F vacancy in La3Mo4O16F (P-1) (in the growth that favours it most) was studied in r2SCAN with HSE06 band edges, where its formation energy at the VBM for charge state +1 equals -2.56 eV and its formation energy at the VBM for charge state 0 equals 1.64 eV.
Within r2SCAN with HSE06 band edges, interstitial Zn in Y2ZnO4 (C2/m) (in the growth that favours it most) (remark: further charges may be stable) is found to have a formation energy at the VBM for charge state +2 of -3.73 eV, a formation energy at the VBM for charge state +1 of -1.08 eV and a formation energy at the VBM for charge state 0 of 1.33 eV.
O vacancy in Si5O(PO4)6 (R-3) (site 18f at 0.06 0.21 0.96, in the growth that favours it most) was studied in r2SCAN with HSE06 band edges (remark: further charges may be stable), where its formation energy at the VBM for charge state +2 equals -3.75 eV, its formation energy at the VBM for charge state +1 equals -0.96 eV, its formation energy at the VBM for charge state 0 equals 1.67 eV, its formation energy at the VBM for charge state -1 equals 8.80 eV and its formation energy at the VBM for charge state -2 equals 16.55 eV.
Within r2SCAN with HSE06 band edges, a nitrogen-site vacancy in Y4N2S3 (Pnnm, #58) (in the growth that favours it most) (remark: further charges may be stable) is found to have a formation energy at the VBM for charge state +3 of -3.99 eV, a formation energy at the VBM for charge state +2 of -2.74 eV and a formation energy at the VBM for charge state +1 of -0.70 eV.
Interstitial H in rock-salt PbTe (Fm-3m) (in the growth that favours it most) was studied in r2SCAN+rVV10 with HSE06 band edges, where its formation energy at the VBM for charge state +1 equals 1.23 eV, its formation energy at the VBM for charge state 0 equals 2.36 eV and its formation energy at the VBM for charge state -1 equals 2.73 eV.
Interstitial Se in Ge4SeS3 (P-1) (in the growth that favours it most) was studied in r2SCAN+rVV10 with HSE06 band edges (remark: further charges may be stable), where its formation energy at the VBM for charge state +2 equals 1.64 eV and its formation energy at the VBM for charge state -2 equals 4.06 eV.
Within r2SCAN+rVV10 with HSE06 band edges, an aluminum-site vacancy in Sr2YAlTe5 (Cmc2_1, #36) (in the growth that favours it most) is found to have a formation energy at the VBM for charge state -3 of 4.31 eV.
Within r2SCAN with HSE06 band edges, a native oxygen interstitial in LiPrO2 (P2_1/c, #14) (in the growth that favours it most) (remark: further charges may be stable) is found to have a formation energy at the VBM for charge state 0 of 1.51 eV, a formation energy at the VBM for charge state -1 of 4.02 eV and a formation energy at the VBM for charge state -2 of 6.42 eV.